Calculated properties

| crystal | symmetry | theory | birefringence | refractive index |
|---|---|---|---|---|
| KCa4As3 | P4/mmm | r2SCAN, of the electrons alone, at long wavelengths | 0.104 | 2.413 |
| HgCdP4 | Pc, No. 7 | r2SCAN, of the electrons alone, at long wavelengths | 0.098 | 3.184 |
| Hf2N2S | P-3m1, No. 164 | r2SCAN, of the electrons alone, at long wavelengths | 0.017 | 2.817 |
| LiBr3·2H2O | P1 | r2SCAN, of the electrons alone | 0.617 | 1.804 |